[r2SCAN] Mn2NiGe [F-43m]: unscreened plasma energy of free electrons = 3.56 eV, lowest plasmon = 16.33 eV, sunlight absorbed by an opaque piece = 50 %, daylight through a 10 nm film = 28 %, mean interband ε2 from 800 to 2500 nm = 25